DFT results

[PBEsol, harmonic] LiPrPb₆ (Fm3̄m), element: Li: PBEsol first phonon gap edge ratio (upper/lower, 1 if gapless) = 1, zero-point vibrational energy calculated with PBEsol = 13.2 meV atom⁻¹, PBEsol vibrational entropy S_vib at 298 K = 437.6 J/(mol K), harmonic Cv(298 K) from PBEsol = 197.6 J/(mol K), PBEsol lithium phonon band center = 129 cm-1, one-dimensional root mean square displacement of lithium atoms at 298 K (PBEsol) = 0.296 Å
[PBEsol, harmonic] BaCdTi₂O₆ (R3): PBEsol first phonon gap edge ratio (upper/lower, 1 if gapless) = 1.06, zero-point vibrational energy calculated with PBEsol = 58.6 meV atom⁻¹, PBEsol vibrational entropy S_vib at 298 K = 219 J/(mol K)
[PBEsol, harmonic] LaO(OH) (lanthanum oxyhydroxide) (P2₁): PBEsol first phonon gap edge ratio (upper/lower, 1 if gapless) = 1.15, zero-point vibrational energy calculated with PBEsol = 112.4 meV atom⁻¹, PBEsol vibrational entropy S_vib at 298 K = 77.6 J/(mol K)
[PBEsol, harmonic] Li2PtSb (F-43m), element: Sb: PBEsol first phonon gap edge ratio (upper/lower, 1 if gapless) = 1.24, zero-point vibrational energy calculated with PBEsol = 39.7 meV atom⁻¹, PBEsol vibrational entropy S_vib at 298 K = 126.4 J/(mol K), PBEsol antimony phonon band center = 129 cm-1, antimony mean force constant ⟨F⟩ calculated with PBEsol = 145 N/m, one-dimensional root mean square displacement of antimony atoms at 0 K (PBEsol) = 0.037 Å
[PBEsol, harmonic] Nb₂AlC MAX phase (P6₃/mmc), element: Nb: PBEsol first phonon gap edge ratio (upper/lower, 1 if gapless) = 1.13, zero-point vibrational energy calculated with PBEsol = 60.3 meV atom⁻¹, PBEsol vibrational entropy S_vib at 298 K = 82.4 J/(mol K), harmonic Cv(298 K) from PBEsol = 79.6 J/(mol K), PBEsol niobium phonon band center = 217 cm-1, one-dimensional root mean square displacement of niobium atoms at 298 K (PBEsol) = 0.052 Å; vs experiment: heat capacity = 86 J/(mol K) (ceramic, 298 K)
[PBEsol, harmonic] Na5CuO2Te (P4/mmm), element: Na: PBEsol first phonon gap edge ratio (upper/lower, 1 if gapless) = 1.81, zero-point vibrational energy calculated with PBEsol = 37.2 meV atom⁻¹, PBEsol vibrational entropy S_vib at 298 K = 286.2 J/(mol K), harmonic Cv(298 K) from PBEsol = 203.4 J/(mol K), PBEsol sodium phonon band center = 167 cm-1, one-dimensional root mean square displacement of sodium atoms at 298 K (PBEsol) = 0.138 Å
[PBEsol, harmonic] Ca₂Mg₂Hg (I4/mmm): PBEsol first phonon gap edge ratio (upper/lower, 1 if gapless) = 1, zero-point vibrational energy calculated with PBEsol = 24.1 meV atom⁻¹, PBEsol vibrational entropy S_vib at 298 K = 202.5 J/(mol K)
[PBEsol, harmonic] CsHoCdTe3 (Cmcm), element: Cs: PBEsol first phonon gap edge ratio (upper/lower, 1 if gapless) = 1, zero-point vibrational energy calculated with PBEsol = 16.0 meV atom⁻¹, PBEsol vibrational entropy S_vib at 298 K = 302.4 J/(mol K), PBEsol cesium phonon band center = 48 cm-1, cesium mean force constant ⟨F⟩ calculated with PBEsol = 20 N/m, one-dimensional root mean square displacement of cesium atoms at 0 K (PBEsol) = 0.0537 Å
[PBEsol, harmonic] UB (C2/m): PBEsol first phonon gap edge ratio (upper/lower, 1 if gapless) = 2.18, zero-point vibrational energy calculated with PBEsol = 69.0 meV atom⁻¹, PBEsol vibrational entropy S_vib at 298 K = 48.0 J/(mol K), harmonic Cv(298 K) from PBEsol = 36.8 J/(mol K)
[PBEsol, harmonic] Ni₃PbBiS₂ (R3̄m): PBEsol first phonon gap edge ratio (upper/lower, 1 if gapless) = 1.6, zero-point vibrational energy calculated with PBEsol = 31.3 meV atom⁻¹, PBEsol vibrational entropy S_vib at 298 K = 256.9 J/(mol K)
[PBEsol, harmonic] Ca2BiH2 (I4/mmm), element: Bi: PBEsol first phonon gap edge ratio (upper/lower, 1 if gapless) = 3.56, zero-point vibrational energy calculated with PBEsol = 83.6 meV atom⁻¹, PBEsol vibrational entropy S_vib at 298 K = 122.5 J/(mol K), harmonic Cv(298 K) from PBEsol = 84.0 J/(mol K), PBEsol bismuth phonon band center = 66 cm-1, one-dimensional root mean square displacement of bismuth atoms at 298 K (PBEsol) = 0.104 Å
[PBEsol, harmonic] NaFe₄S₄ (Cmmm), element: Fe: PBEsol first phonon gap edge ratio (upper/lower, 1 if gapless) = 1.23, zero-point vibrational energy calculated with PBEsol = 50.7 meV atom⁻¹, PBEsol vibrational entropy S_vib at 298 K = 218.7 J/(mol K), PBEsol iron phonon band center = 265 cm-1, iron mean force constant ⟨F⟩ calculated with PBEsol = 280 N/m